formula; space group; system; functional; remark; result; measured
In2Mg3S6; R3, No. 146; at 300 K; r²SCAN+rVV10; -; "Λ_median of heat-carrying phonons 63 nm; median heat-carrier speed 2.2 km/s; median relaxation time τ of the heat carriers 31 ps"; -
Ir3Co5Rh; Imm2, No. 44; -; EV93; -; "density of states within about 0.2 eV of the Fermi energy 1.558 states/eV per atom; DOS spin polarization near EF -0.60 %; highest spin moment of any atom 1.473 μB"; -
P-31m Ta2N(10-10) on Fd-3m Y2Ti2O7(100); -; -; r²SCAN+rVV10; this method failed a lab check: work of separation; interface separation energy 2.16 J/m2; -
A15 V3Sn; Pm-3n; -1.5% uniaxial strain along [110], other dimensions held; hybrid DFT (HSE06); -; "density of states within about 0.2 eV of the Fermi energy 0.822 states/eV per atom; strain energy 2.518 meV atom⁻¹; uniaxial normal stress (compression negative) -3.611 GPa"; -
Nb3Se2; I4/mmm, No. 139; -; r²SCAN+D4; -; "interlayer sliding barrier 4.02 meV/Å^2; sliding barrier ΔE_slide (larger value if there are two inequivalent gaps) 4.02 meV/Å^2"; -
Mg2SnGeN4; Pmn21; Ni on Sn's site; r²SCAN with HSE06 band edges; -; emission FWHM at 300 K for hole capture in charge state -1 0.36 eV; -
Mn4P6ON12; I-43m, No. 217; -; DFT (r2SCAN); -; mass-specific isochoric heat capacity at 298 K 0.580 kJ/(kg K); -
CdSiAsP; Cc, No. 9; Tb_Cd defect; r²SCAN with HSE06 band edges; -; "number of unpaired electrons outside 4f shells in charge state +1 0.00; number of unpaired electrons outside 4f shells in charge state 0 1"; -
scheelite-type VYO4; I41/a, No. 88; Si_V defect; r²SCAN, against HSE06's band edges; -; "deepest defect transition level, from the nearer of the VBM and CBM 1.29 eV; acceptor transition level of the dopant relative to the valence-band maximum 1.29 eV"; -
RhPt2Bi4; C2/m; -; DFT (r2SCAN); -; Rh-site Vzz -1.78 ×10²¹ V/m²; -
AgZn6In; Pmm2; -; DFT (r2SCAN); -; "Ag 4d electron count per atom (filled states) 9.8; band center ε_4d − EF of occupied Ag states -5.60 eV; Zn 3d electron count per atom (filled states) 10; band center ε_3d − EF of occupied Zn states -8.02 eV; In 5s electron count per atom (filled states) 1.6; band center ε_5s − EF of occupied In states -6.55 eV"; -
SnSc5; Cmcm, No. 63; -; DFT (r2SCAN); -; bulk modulus B 65 GPa; -
FeB-type ZrGe; -; at 2 GPa; MACE-MPA-0 (machine-learned potential); -; average volume per atom 18.6 A^3/atom; -
beta-Si3N4; -; (Ge_Si–B_Si) defect complex; hybrid DFT (HSE06); shallow levels aren't counted; highest thermodynamically stable charge state 0 e; -
InSb2Te4; R-3m, No. 166; -; PBEsol with spin–orbit coupling; -; "ħΩ_p 3.9 eV; rms Fermi velocity 0.57 ×10⁶ m/s; Fermi-level density of states g(EF) summed over spin 0.57 per eV per atom; electron-phonon coupling strength 0.95; electron-phonon coupling parameter for transport 0.98; phonon energy at which the cumulative transport electron-phonon coupling reaches half its total 9.7 meV"; -
AgPdO5P; P-1, No. 2; at 300 K; DFT (r2SCAN); -; "lattice thermal conductivity 2.0 W/mK; lattice thermal conductivity κ_pure of isotopically pure material 2.0 W/mK; lattice thermal conductivity κL for 100 nm grains 1.8 W/mK; lattice component of thermal diffusivity 0.79 mm²/s; volumetric heat capacity at constant volume 2.51 MJ/(m³ K); anharmonic linewidth/frequency (heat-capacity-weighted, %) 3.8"; -
BiLaO4; C2/c, No. 15; -; DFT (r2SCAN); without LO-TO splitting; ω_max(Γ) 625 cm^-1; -
Th5Ge4As; I4/m, No. 87; -; DFT (r2SCAN); -; "nearest-neighbour Th–Ge distance 3.03 Å; nearest-neighbour Th–As distance 3.04 Å"; -
SnGaRh2Ta8; P422, No. 89; -; hybrid DFT (HSE06); -; average volume per atom 17.5 A^3/atom; -
Al4Ni2RhIr; R-3m, No. 166; -; hybrid DFT (HSE06); -; average volume per atom 12.7 A^3/atom; -
ruarsite (RuAsS); -; -; HSE06 with spin–orbit coupling; -; undoped Seebeck coefficient at 900 K 255 uV/K; -
PbS; Pnma, No. 62; -; r²SCAN+rVV10; -; "phonon cut-off frequency ν_max 262 cm^-1; first moment of the normalized phonon density of states 125 cm^-1; Debye temperature from the mean lattice vibrational frequency 239 K; max. phononic bandgap width 0 cm^-1; zero-point energy (ZPE) 23.2 meV atom⁻¹; mass-specific isochoric heat capacity at 298 K 0.200 kJ/(kg K)"; PbS (cubic, Fm-3m): Debye temperature = 227 K (single crystal)
Ta3Ni4K3O17; P3m1, No. 156; -; DFT (r2SCAN); -; bulk modulus B 183 GPa; -
C13H14Cl2N2Zn; P21/m, No. 11; -; r²SCAN+rVV10; -; "C 2p electron count per atom (filled states) 2.9; centroid of the occupied C 2p PDOS (E_VBM = 0) -4.10 eV; Cl 3p electron count per atom (filled states) 5.7; centroid of the occupied Cl 3p PDOS (E_VBM = 0) -0.55 eV"; -